When Ca2Rh3Co (space group R-3m) is calculated with PET-OMat-S (machine-learned potential), the conventional cell volume (hexagonal axes) is 313.1 Å³, the number of atoms in the cell is 18 and the volume per atom is 17.39 Å³.

We ran PBE+D3(BJ) on WTaS3Se (space group P3m1) and found that its conventional cell volume (6 atoms) is 112.3 Å³.